r2SCAN meta-GGA run on In2Sr3Ge3O12 garnet finished: me* (DOS) = 0.34 m0, electron effective density of states (Nc) at 300 K = 4.9e+18 cm^-3, energy distance from the lowest conduction band to the next = 2.09 eV, hole effective mass mh* = 12 m0, effective hole mass for density of states calculations = 23 m0, VB effective density of states at 300 K = 2.7e+21 cm^-3
r2SCAN+rVV10 run on tetragonal Tl2MnSiPo4 [I-42m, tetragonal] finished: me* (DOS) = 0.44 m0, electron effective density of states (Nc) at 300 K = 7.3e+18 cm^-3, E(next same-spin CB) − E(lowest CB) = 0.71 eV, hole effective mass mh* = 0.80 m0, effective hole mass for density of states calculations = 1.1 m0, VB effective density of states at 300 K = 2.8e+19 cm^-3
r2SCAN+rVV10 run on tetragonal K7O2I2Br [I4/mmm, tetragonal] finished: me* (DOS) = 0.38 m0, electron effective density of states (Nc) at 300 K = 5.9e+18 cm^-3, energy distance from the lowest conduction band to the next = 0.75 eV, hole effective mass mh* = 2.1 m0, effective hole mass for density of states calculations = 5.3 m0, VB effective density of states at 300 K = 3.1e+20 cm^-3
r2SCAN+rVV10 run on Ca2AsAt [R-3m] finished: me* (DOS) = 1.2 m0, electron effective density of states (Nc) at 300 K = 3.1e+19 cm^-3, energy distance from the lowest conduction band to the next = 1.01 eV, hole effective mass mh* = 1.5 m0, effective hole mass for density of states calculations = 2.2 m0, VB effective density of states at 300 K = 8.2e+19 cm^-3
r2SCAN+rVV10 run on trigonal RhNaCs2Br6 [P-3m1, trigonal] finished: me* (DOS) = 4.4 m0, electron effective density of states (Nc) at 300 K = 2.3e+20 cm^-3, energy distance from the lowest conduction band to the next = 0.34 eV, hole effective mass mh* = 5.1 m0, effective hole mass for density of states calculations = 8.1 m0, VB effective density of states at 300 K = 5.8e+20 cm^-3
r2SCAN+rVV10 run on triclinic RhTb6Br10 [P-1, triclinic] finished: me* (DOS) = 4.5 m0, electron effective density of states (Nc) at 300 K = 2.4e+20 cm^-3, E(next same-spin CB) − E(lowest CB) = 0.53 eV, exchange splitting between the conduction band minima of the two spin channels = 0.60 eV, hole effective mass mh* = 1.2 m0, effective hole mass for density of states calculations = 1.5 m0
r2SCAN meta-GGA run on monoclinic V2GdK3O8 [P21/m, monoclinic] finished: me* (DOS) = 7.4 m0, electron effective density of states (Nc) at 300 K = 5e+20 cm^-3, E(next same-spin CB) − E(lowest CB) = 0.00 eV, exchange splitting between the conduction band minima of the two spin channels = 0.03 eV, hole effective mass mh* = 10 m0, effective hole mass for density of states calculations = 10 m0
r2SCAN+rVV10 run on monoclinic CrRbGeSe3 [P21/m, monoclinic] finished: me* (DOS) = 0.70 m0, electron effective density of states (Nc) at 300 K = 1.5e+19 cm^-3, E(next same-spin CB) − E(lowest CB) = 0.06 eV, exchange splitting between the conduction band minima of the two spin channels = 0.49 eV, hole effective mass mh* = 0.67 m0, effective hole mass for density of states calculations = 1.5 m0
r2SCAN+rVV10 run on rhombohedral KGeSb [R3m, rhombohedral] finished: me* (DOS) = 1.1 m0, electron effective density of states (Nc) at 300 K = 2.8e+19 cm^-3, energy distance from the lowest conduction band to the next = 1.24 eV, hole effective mass mh* = 0.34 m0, effective hole mass for density of states calculations = 0.99 m0, VB effective density of states at 300 K = 2.5e+19 cm^-3
r2SCAN+rVV10 run on monoclinic C4H4CaO6 [C2/c, monoclinic] finished: me* (DOS) = 8.4 m0, electron effective density of states (Nc) at 300 K = 6.1e+20 cm^-3, energy distance from the lowest conduction band to the next = 0.00 eV, hole effective mass mh* = 5.0 m0, effective hole mass for density of states calculations = 6.5 m0, VB effective density of states at 300 K = 4.1e+20 cm^-3
r2SCAN+U run on triclinic FeCdLi2F6 [P1, triclinic] finished: me* (DOS) = 0.36 m0, electron effective density of states (Nc) at 300 K = 5.5e+18 cm^-3, E(next same-spin CB) − E(lowest CB) = 4.48 eV, exchange splitting between the conduction band minima of the two spin channels = 0.18 eV, effective hole mass for density of states calculations = 32 m0, VB effective density of states at 300 K = 4.5e+21 cm^-3
r2SCAN+U run on cubic PuNiBa2O6 [Fm-3m, cubic] finished: me* (DOS) = 15 m0, electron effective density of states (Nc) at 300 K = 1.5e+21 cm^-3, E(next same-spin CB) − E(lowest CB) = 0.00 eV, exchange splitting between the conduction band minima of the two spin channels = 0.71 eV, hole effective mass mh* = 2.9 m0, effective hole mass for density of states calculations = 1.7 m0
r2SCAN+U+rVV10 run on NiC4O4·6H2O [P21/c] finished: me* (DOS) = 3.3 m0, electron effective density of states (Nc) at 300 K = 1.5e+20 cm^-3, E(next same-spin CB) − E(lowest CB) = 0.08 eV, exchange splitting between the conduction band minima of the two spin channels = 0.01 eV, hole effective mass mh* = 3.1 m0, effective hole mass for density of states calculations = 4.7 m0
r2SCAN meta-GGA run on trigonal PrLi3As2 [P-3m1, trigonal] finished: me* (DOS) = 0.84 m0, electron effective density of states (Nc) at 300 K = 1.9e+19 cm^-3, energy distance from the lowest conduction band to the next = 2.31 eV, hole effective mass mh* = 0.33 m0, effective hole mass for density of states calculations = 0.54 m0, VB effective density of states at 300 K = 9.8e+18 cm^-3
r2SCAN meta-GGA run on orthorhombic ReCa2RbN4 [Pmn21, orthorhombic] finished: me* (DOS) = 3.6 m0, electron effective density of states (Nc) at 300 K = 1.7e+20 cm^-3, energy distance from the lowest conduction band to the next = 0.00 eV, hole effective mass mh* = 6.2 m0, effective hole mass for density of states calculations = 10 m0, VB effective density of states at 300 K = 8.5e+20 cm^-3
r2SCAN meta-GGA run on rhombohedral Cu3P2O8 [R3, rhombohedral] finished: me* (DOS) = 20 m0, electron effective density of states (Nc) at 300 K = 2.2e+21 cm^-3, E(next same-spin CB) − E(lowest CB) = 0.01 eV, hole effective mass mh* = 3.7 m0, effective hole mass for density of states calculations = 4.4 m0, VB effective density of states at 300 K = 2.3e+20 cm^-3
r2SCAN+rVV10 run on orthorhombic AgNa4Br5 [Immm, orthorhombic] finished: me* (DOS) = 0.36 m0, electron effective density of states (Nc) at 300 K = 5.3e+18 cm^-3, energy distance from the lowest conduction band to the next = 1.89 eV, hole effective mass mh* = 1.4 m0, effective hole mass for density of states calculations = 6.1 m0, VB effective density of states at 300 K = 3.8e+20 cm^-3
r2SCAN meta-GGA run on rhombohedral PbSrNa2F6 [R3, rhombohedral] finished: me* (DOS) = 0.93 m0, electron effective density of states (Nc) at 300 K = 2.3e+19 cm^-3, energy distance from the lowest conduction band to the next = 1.59 eV, hole effective mass mh* = 7.7 m0, effective hole mass for density of states calculations = 17 m0, VB effective density of states at 300 K = 1.7e+21 cm^-3
r2SCAN+rVV10 run on monoclinic TiK3S3 [C2/m, monoclinic] finished: me* (DOS) = 1.6 m0, electron effective density of states (Nc) at 300 K = 5.3e+19 cm^-3, energy distance from the lowest conduction band to the next = 0.00 eV, hole effective mass mh* = 6.9 m0, effective hole mass for density of states calculations = 8.1 m0, VB effective density of states at 300 K = 5.8e+20 cm^-3